DFT results

RuIr$_{5}$ in Cmmm, No. 65, V$_{\mathrm{Ir}}^{×}$ defect (site 1 of 3), 36 atoms per supercell / HSE06 / density of electronic states g(E) within roughly 0.4 eV on either side of the Fermi level 0.739 states/eV per atom